Within HSE06 + SOC, mobile electrons in trigonal ordered Ge$_{0.125}$Si$_{0.875}$O$_2$ [P3$_1$21] is found to have a Seebeck coefficient at 300 K (doping 1e+18 per cm³) of -413 μV/K, a Seebeck coefficient at 300 K (doping 1e+19 per cm³) of -220 μV/K and a Seebeck coefficient at 300 K (doping 1e+20 per cm³) of -72 μV/K. Within r2SCAN + SOC, positive charge carriers (holes) in monoclinic barium selenite [P2$_1$/m] is found to have a Seebeck coefficient at 300 K (doping 1e+18 per cm³) of 654 μV/K, a Seebeck coefficient at 300 K (doping 1e+19 per cm³) of 456 μV/K, a Seebeck coefficient at 300 K (doping 1e+20 per cm³) of 261 μV/K and a Seebeck coefficient at 300 K (doping 1e+21 per cm³) of 91 μV/K. Positive charge carriers (holes) in orthorhombic SnCuAsS$_4$ [Imma] was studied in r2SCAN + SOC (remark: The undoped crystal's own electrons and holes change the coefficient by 10 μV/K or more up to 10¹⁸ per cm³ at 300 K, up to 10¹⁹ at 600 K and up to 10²⁰ at 900 K, and the second set's often at heavier doping and lower temperature too. Those values, of which some even have their sign reversed, hang on the gap, and on giving electrons and holes the same relaxation time. r2SCAN usually makes a gap too narrow. HSE06 gives these bands a gap of 0.66 eV), where its Seebeck coefficient at 300 K (doping 1e+18 per cm³) equals 597 μV/K, its Seebeck coefficient at 300 K (doping 1e+19 per cm³) equals 428 μV/K, its Seebeck coefficient at 300 K (doping 1e+20 per cm³) equals 236 μV/K and its Seebeck coefficient at 300 K (doping 1e+21 per cm³) equals 68 μV/K. Positive charge carriers (holes) in cubic Cu$_3$Y$_3$Sb$_4$ [I$\bar{4}$3d] was studied in HSE06 + SOC, where its Seebeck coefficient at 300 K (doping 1e+18 per cm³) equals 532 μV/K, its Seebeck coefficient at 300 K (doping 1e+19 per cm³) equals 336 μV/K, its Seebeck coefficient at 300 K (doping 1e+20 per cm³) equals 155 μV/K and its Seebeck coefficient at 300 K (doping 1e+21 per cm³) equals 46 μV/K. Within r2SCAN + SOC, positive charge carriers (holes) in orthorhombic bismuth orthotantalate is found to have a Seebeck coefficient at 300 K (doping 1e+18 per cm³) of 663 μV/K, a Seebeck coefficient at 300 K (doping 1e+19 per cm³) of 466 μV/K, a Seebeck coefficient at 300 K (doping 1e+20 per cm³) of 275 μV/K and a Seebeck coefficient at 300 K (doping 1e+21 per cm³) of 116 μV/K. Within HSE06 + SOC, mobile electrons in rhombohedral Pb$_3$Li$_8$ [R$\bar{3}$m] is found to have a Seebeck coefficient at 300 K (doping 1e+18 per cm³) of 1 μV/K, a Seebeck coefficient at 300 K (doping 1e+19 per cm³) of 1 μV/K, a Seebeck coefficient at 300 K (doping 1e+20 per cm³) of 1 μV/K and a Seebeck coefficient at 300 K (doping 1e+21 per cm³) of 2 μV/K. Within r2SCAN + SOC, positive charge carriers (holes) in monoclinic BiP$_5$ [P2$_1$/m] (remark: The undoped crystal's own electrons and holes change the coefficient by 10 μV/K or more up to 10²⁰ per cm³ at 300 K, up to 10²⁰ at 600 K and up to 10²⁰ at 900 K, and the second set's often at heavier doping and lower temperature too. Those values, of which some even have their sign reversed, hang on the overlap, and on giving electrons and holes the same relaxation time. r2SCAN can close a real gap. HSE06 gives these bands no gap) is found to have a Seebeck coefficient at 300 K (doping 1e+18 per cm³) of -10 μV/K, a Seebeck coefficient at 300 K (doping 1e+19 per cm³) of -9 μV/K, a Seebeck coefficient at 300 K (doping 1e+20 per cm³) of 5 μV/K and a Seebeck coefficient at 300 K (doping 1e+21 per cm³) of 19 μV/K. Positive charge carriers (holes) in cubic SiAs$_4$Se$_8$ [F$\bar{4}$3m] was studied in r2SCAN + SOC (remark: The undoped crystal's own electrons and holes change the coefficient by 10 μV/K or more up to 10¹⁸ per cm³ at 600 K and up to 10¹⁹ at 900 K, and the second set's often at heavier doping and lower temperature too. Those values, of which some even have their sign reversed, hang on the gap, and on giving electrons and holes the same relaxation time. r2SCAN usually makes a gap too narrow. HSE06 gives these bands a gap of 0.98 eV), where its Seebeck coefficient at 300 K (doping 1e+18 per cm³) equals 576 μV/K, its Seebeck coefficient at 300 K (doping 1e+19 per cm³) equals 380 μV/K, its Seebeck coefficient at 300 K (doping 1e+20 per cm³) equals 200 μV/K and its Seebeck coefficient at 300 K (doping 1e+21 per cm³) equals 58 μV/K. Mobile electrons in tetragonal SnCdNa$_2$S$_4$ [I$\bar{4}$] was studied in HSE06 + SOC, where its Seebeck coefficient at 300 K (doping 1e+18 per cm³) equals -345 μV/K, its Seebeck coefficient at 300 K (doping 1e+19 per cm³) equals -162 μV/K and its Seebeck coefficient at 300 K (doping 1e+20 per cm³) equals -46 μV/K. Mobile electrons in rhombohedral NiMgO$_3$ [R$\bar{3}$] was studied in r2SCAN+U + SOC (remark: The electrons are so heavy that they may hop rather than move in bands, which the calculation assumes), where its Seebeck coefficient at 300 K (doping 1e+18 per cm³) equals -824 μV/K, its Seebeck coefficient at 300 K (doping 1e+19 per cm³) equals -626 μV/K, its Seebeck coefficient at 300 K (doping 1e+20 per cm³) equals -427 μV/K and its Seebeck coefficient at 300 K (doping 1e+21 per cm³) equals -230 μV/K. Positive charge carriers (holes) in monoclinic Pt$_3$Mg$_2$O$_8$ [C2/m] was studied in HSE06 + SOC, where its Seebeck coefficient at 300 K (doping 1e+18 per cm³) equals 642 μV/K, its Seebeck coefficient at 300 K (doping 1e+19 per cm³) equals 445 μV/K, its Seebeck coefficient at 300 K (doping 1e+20 per cm³) equals 255 μV/K and its Seebeck coefficient at 300 K (doping 1e+21 per cm³) equals 90 μV/K. Within HSE06 + SOC, positive charge carriers (holes) in tetragonal SnCdTl$_2$Te$_4$ [I$\bar{4}$2m] is found to have a Seebeck coefficient at 300 K (doping 1e+18 per cm³) of 398 μV/K, a Seebeck coefficient at 300 K (doping 1e+19 per cm³) of 207 μV/K and a Seebeck coefficient at 300 K (doping 1e+20 per cm³) of 63 μV/K. Within r2SCAN + SOC, positive charge carriers (holes) in tetragonal Ga$_2$Sr$_3$O$_6$ [I4/mmm] is found to have a Seebeck coefficient at 300 K (doping 1e+18 per cm³) of 556 μV/K, a Seebeck coefficient at 300 K (doping 1e+19 per cm³) of 358 μV/K, a Seebeck coefficient at 300 K (doping 1e+20 per cm³) of 166 μV/K and a Seebeck coefficient at 300 K (doping 1e+21 per cm³) of 58 μV/K. Within HSE06 + SOC, mobile electrons in orthorhombic lithium zinc orthogermanate [Pmn2$_1$] is found to have a Seebeck coefficient at 300 K (doping 1e+18 per cm³) of -377 μV/K, a Seebeck coefficient at 300 K (doping 1e+19 per cm³) of -189 μV/K and a Seebeck coefficient at 300 K (doping 1e+20 per cm³) of -56 μV/K. Mobile electrons in orthorhombic Sr$_2$BaO$_3$ [Immm] was studied in HSE06 + SOC, where its Seebeck coefficient at 300 K (doping 1e+18 per cm³) equals -486 μV/K, its Seebeck coefficient at 300 K (doping 1e+19 per cm³) equals -296 μV/K, its Seebeck coefficient at 300 K (doping 1e+20 per cm³) equals -136 μV/K and its Seebeck coefficient at 300 K (doping 1e+21 per cm³) equals -35 μV/K. Positive charge carriers (holes) in monoclinic Ba$_6$TeSe$_3$S$_2$ [C2/m] was studied in HSE06 + SOC, where its Seebeck coefficient at 300 K (doping 1e+18 per cm³) equals 464 μV/K, its Seebeck coefficient at 300 K (doping 1e+19 per cm³) equals 270 μV/K, its Seebeck coefficient at 300 K (doping 1e+20 per cm³) equals 97 μV/K and its Seebeck coefficient at 300 K (doping 1e+21 per cm³) equals 31 μV/K.